Crystal  Space group  Theory  Result
AlPdSc  Pnma, No. 62  DFT-r2SCAN  quadrupole coupling size (Pd) 205 MHz; highest NQR line (Pd) 57.6 MHz; field gradient Vzz (Al) 1.53 ×10²¹ V/m²; field gradient's asymmetry (Al) 0.80; quadrupole coupling size (Al) 5.41 MHz; highest NQR line (Al) 1.48 MHz
Ir2NbScSb2  Pmn2_1, No. 31  DFT-r2SCAN  quadrupole coupling size (Nb) 8.38 MHz; highest NQR line (Nb) 1.33 MHz
CuCeSrTe3  Cmcm, No. 63  r2SCAN+rVV10  quadrupole coupling size (Cu) 4.95 MHz; highest NQR line (Cu) 2.52 MHz
PdTiHf  P4/mmm, No. 123  DFT-r2SCAN  quadrupole coupling size (Ti) 8.28 MHz; highest NQR line (Ti) 1.77 MHz
Co2CsS2  I4/mmm, No. 139  DFT-r2SCAN  quadrupole coupling size (Co) 9.13 MHz; highest NQR line (Co) 1.96 MHz; field gradient Vzz (S) -1.59 ×10²¹ V/m²; field gradient's asymmetry (S) 0.00; quadrupole coupling size (S) 2.68 MHz; highest NQR line (S) 1.34 MHz
ZnMgGeO4  P4_122, No. 91  DFT-r2SCAN  quadrupole coupling size (Zn) 7.17 MHz; highest NQR line (Zn) 1.92 MHz; field gradient Vzz (Ge) 1.77 ×10²¹ V/m²; field gradient's asymmetry (Ge) 0.71; quadrupole coupling size (Ge) 8.38 MHz; highest NQR line (Ge) 1.34 MHz
La3Sc5O12  Ia-3d  DFT-r2SCAN  quadrupole coupling size (O) 0.667 MHz; highest NQR line (O) 0.181 MHz
CrInK2Br6  P2_1/c, No. 14  r2SCAN+U+rVV10  quadrupole coupling size (In) 25.1 MHz; highest NQR line (In) 4.15 MHz; field gradient Vzz (Cr) -0.41 ×10²¹ V/m²; field gradient's asymmetry (Cr) 0.45; quadrupole coupling size (Cr) 1.49 MHz; highest NQR line (Cr) 0.768 MHz